Computed values

CuAl3As2Te2 (#115), temperature: 300, grain: 20 / Boltzmann equation in PET-MAD, on a structure that the potential relaxed and DFT didn't / average lattice thermal conductivity at 300 K for a grain size of 20 nm (BTE, machine-learning potential): 3.20 W m-1 K-1
ordered GaTe0.25Se0.75 (#186), temperature: 300, grain: 20 / Boltzmann equation in PET-MAD, on a structure that the potential relaxed and DFT didn't / average lattice thermal conductivity at 300 K for a grain size of 20 nm (BTE, machine-learning potential): 2.91 W m-1 K-1